crystal  symmetry  functional  result
Cd8S7Se  P3m1  DFT (PBE)  cell volume V 421.2 Å³; number of formula units Z 1; volume per atom 26.32 Å³
FeGa2Ge  P4_2/mnm, #136  r2SCAN+rVV10  cell volume V (Z = 4) 250.1 Å³
Hf6SnBi2  P-6  DFT (r2SCAN)  unit-cell volume 205.3 Å³; number of formula units Z 1; volume per atom 22.81 Å³
TaWN2  P3m1, #156  DFT (PBEsol)  conventional cell volume 49.03 Å³; number of atoms in the cell 4
Nb3Mo  P4/mmm, #123  DFT (r2SCAN)  unit cell volume (4 atoms) 69.28 Å³; volume per atom 17.32 Å³
tetragonal LaOCl  P4/nmm  hybrid DFT (HSE06)  volume of the unit cell (6 atoms) 117.5 Å³; volume per atom 19.59 Å³
Mg14HgFeSi8O32  P-1  r2SCAN+U  unit cell volume (56 atoms) 592.5 Å³
Ge2TeSe  Pm  r2SCAN+rVV10  cell volume V 101.9 Å³; number of formula units Z 1
CaRh2Si2  I4/mmm, #139  DFT (r2SCAN)  unit cell volume 166.0 Å³; number of atoms in the cell 10; volume per atom 16.60 Å³
HfVO4  P2_1/c, #14  DFT (PBEsol)  conventional cell volume (12 atoms) 131.7 Å³
Sn3S3Se2Te  R3, #146  HSE06+D3(BJ)  conventional cell volume (hexagonal axes) 651.6 Å³; number of atoms in the cell 27; volume per atom 24.13 Å³
ThHfZr2TeS11  Pm, #6  r2SCAN+rVV10  unit cell volume 362.1 Å³; number of formula units Z 1
LaAgInGa2  C2, #5  DFT (PBEsol)  unit cell volume 216.1 Å³; number of atoms in the cell 10; volume per atom 21.61 Å³
SbOBr  Pnma, #62  PBE+D3(BJ)  volume of the conventional unit cell 251.6 Å³; number of formula units Z 4; volume per atom 20.96 Å³
LaB2C2  P4/mbm, #127  PET-OMat-S (machine-learned potential)  unit cell volume 115.7 Å³; number of formula units Z 2
CaPd2Sn  R-3m, #166  DFT (r2SCAN)  unit cell volume (hexagonal axes) 255.7 Å³; number of atoms in the cell 12
sphalerite ZnSe  -  SevenNet-l3i5 (machine-learned potential)  cell volume V (8 atoms) 189.1 Å³; volume per atom 23.64 Å³
Y5Si2Te2  Cmce  DFT (r2SCAN)  conventional cell volume (Z = 4) 931.7 Å³
MgZnTi2O6  C2/c, #15  DFT (r2SCAN)  unit cell volume 461.2 Å³; number of formula units Z 4; volume per atom 11.53 Å³
Hf3TiO8  I-42m  PET-OMAD-S (machine-learned potential)  unit-cell volume 256.4 Å³; number of atoms in the cell 24; volume per atom 10.68 Å³
YGa  Cmcm  hybrid DFT (HSE06)  unit cell volume (Z = 4) 192.7 Å³
TmMg3  P6_3/mmc, #194  DFT (PBE)  unit cell volume (Z = 2) 196.9 Å³
IrPt3  I4/mmm, #139  DFT (r2SCAN)  unit cell volume 120.0 Å³; number of formula units Z 2
AlBN2  P3m1, #156  PET-OMat-S+D3(BJ) (machine-learned potential)  unit-cell volume (Z = 1) 32.81 Å³
Ba4RhAs  P21/c  DFT (r2SCAN)  conventional cell volume (Z = 2) 543.2 Å³; volume per atom 45.27 Å³
HfZr3O8  C2/c, #15  DFT (PBE)  volume of the unit cell (48 atoms) 550.5 Å³
Cu2ScGaS4  I-4  MACE-MPA-0 (machine-learned potential)  unit cell volume 325.2 Å³; number of formula units Z 2
KSbCl4  C2/m, #12  HSE06+D3(BJ)  unit cell volume 344.6 Å³; number of atoms in the cell 12; volume per atom 28.71 Å³
Tc4Os3Al  C2/m, #12  DFT (r2SCAN)  unit cell volume 451.2 Å³; number of atoms in the cell 32
Ti4N5  I4/m, #87  DFT (r2SCAN)  conventional cell volume (Z = 2) 183.1 Å³
BaMgSbH  P4/nmm, #129  PBEsol+D3  unit-cell volume (Z = 2) 191.3 Å³
Fe12Co3Ni  Pm-3m, #221  DFT (PBEsol)  unit cell volume (Z = 1) 176.4 Å³